1. GeSiO4 (No. 173): PBEsol cell volume V 193.9 Å³, number of formula units Z 2, volume per atom 16.16 Å³
2. PtPb2 (No. 140): r2SCAN+rVV10 volume of the unit cell (Z = 4) 280.7 Å³
3. TiHfCN (No. 166): PET-OMAD-S (machine-learned potential) cell volume V (hexagonal axes, 24 atoms) 257.9 Å³
4. BaPd2P2 (P4/mmm): CHGNet 0.3.0 (machine-learned potential) cell volume V (5 atoms) 108.5 Å³, volume per atom 21.69 Å³
5. Ba2CuO3 (No. 71): optB88-vdW cell volume (Z = 2) 207.4 Å³
6. NaLaCO4 (Pnma): r2SCAN+rVV10 unit cell volume 318.4 Å³, number of formula units Z 4
7. NiV2F12 (P-1): r2SCAN+U+rVV10 unit cell volume 177.6 Å³, number of formula units Z 1, volume per atom 11.84 Å³
8. Nb6RuSn (No. 200): optB88-vdW volume of the conventional unit cell (Z = 1) 144.0 Å³
9. Ba2CuO2F2 (No. 139): SevenNet-l3i5 (machine-learned potential) cell volume 231.8 Å³, number of formula units Z 2, volume per atom 16.56 Å³
10. wurtzite CdSe (P63mc): PBEsol conventional cell volume 113.0 Å³, number of atoms in the cell 4
11. CoPt (No. 221): PBE unit cell volume 27.29 Å³, number of formula units Z 1
12. YOs2Si2 (No. 139): r2SCAN unit cell volume (10 atoms) 166.8 Å³
13. WO2Br2 (No. 9): r2SCAN+rVV10 unit cell volume 443.4 Å³, number of atoms in the cell 20
14. Ti3Te2 (I4/mmm): r2SCAN+D3(BJ) unit cell volume 215.3 Å³, number of formula units Z 2, volume per atom 21.53 Å³
15. CrIrSbO6 (No. 102): r2SCAN+U unit cell volume (18 atoms) 194.0 Å³
16. Li3RhH4 (No. 63): r2SCAN unit cell volume (Z = 4) 292.8 Å³